Simulation summary

We ran MACE-MPA-0 (machine-learned potential) on tetrataenite (NiFe) (+3% strain applied along the [100] axis) and found that its lowest optical phonon at the zone centre (negative if imaginary) is 166.8 cm⁻¹.
When CrB-type YSi (Cmcm, No. 63) (-4.5% strain along [010], no Poisson relaxation) is calculated with optPBE-vdW, the lowest optical phonon at the zone centre (negative if imaginary) is 153.6 cm⁻¹.